First-principles data

1. Lu2W3O12 in Pbcn: HSE06 hybrid DFT calculated least direct gap 6.29 eV
2. Ag4HgSi2S7 in Cc: HSE06 hybrid DFT calculated least direct gap 2.32 eV, calculated band gap with spin-orbit coupling 2.03 eV, calculated least direct gap with spin-orbit coupling 2.32 eV
3. sodium cerium cobalt fluoride Na2CeCoF8 in P2/m: HSE06 hybrid DFT calculated least direct gap 1.81 eV
4. hafnium tin selenide HfSnSe4 in P2/m: HSE06 hybrid DFT calculated least direct gap 0.92 eV, calculated band gap with spin-orbit coupling 0.00 eV